Computed values

rhombohedral CdAlSbTe (R3m)
functional: r²SCAN
net magnetic moment: 0.00 μB per formula unit